First-principles data

| Formula | Symmetry | Theory | Result |
|---|---|---|---|
| strontium tin iodide (SrSnI<sub>4</sub>) | C2/m, no. 12 | r2SCAN+rVV10 | hole mass (at 11° from the normal to the ab plane) 0.71 m_e; hole mass (along b) 0.86 m_e; hole mass (at 11° from a) 2.4 m_e |
| ZnMn3O(PO4)3 | P21/m | r2SCAN+U | hole mass (along b) 1.3 m_e; hole mass (at 2° from the normal to the bc plane) 4.4 m_e; hole mass (at 2° from c) 20 m_e |
| rubidium chromium selenide (RbCrSe<sub>2</sub>) | R-3m, no. 166 | r2SCAN+rVV10 | hole mass (in the ab plane) 1.4 m_e; hole mass (along c) 6.4 m_e |
| Ac<sub>2</sub>H<sub>2</sub>SeS | P-3m1, no. 164 | DFT (r2SCAN) | hole mass (in the ab plane) 1.7 m_e; hole mass (along c) 1.4 m_e |
| Rb3K4LiCl8 | C2/m | r2SCAN+rVV10 | hole mass (along c) 3.6 m_e; hole mass (along b) 3.8 m_e; hole mass (normal to the bc plane) 5.6 m_e |
| Cu3ScO6 | Cmmm | DFT (r2SCAN) | hole mass (along c) 1.3 m_e; hole mass (along a) 1.8 m_e; hole mass (along b) 2.7 m_e |
| FeV(PO<sub>4</sub>)<sub>2</sub>(OH)<sub>2</sub> | P-1, no. 2 | r2SCAN+U | hole mass (at 19° from [011]) 3.2 m_e; hole mass (at 14° from the normal to the bc plane) 5.3 m_e; hole mass (at 14° from [01−1]) 10 m_e |
| cesium rubidium thallium telluride (CsRbTl<sub>2</sub>Te<sub>2</sub>) | P-3m1, no. 164 | r2SCAN+rVV10 | hole mass (in the ab plane) 0.61 m_e; hole mass (along c) 0.98 m_e |
| C13H15CuN3O5 | Pc | r2SCAN+rVV10 | hole mass (at 22° from the normal to the bc plane) 29 m_e |
| β-potassium ditelluride | - | r2SCAN+rVV10 | hole mass (in the ab plane) 1.7 m_e; hole mass (along c) 0.75 m_e |